At the PBEsol level, monoclinic FeLiO$_{2}$ (space group P2/c, no. 13) shows a mean bond length between the Fe site and its 4 nearest neighbours of 1.947 angstrom.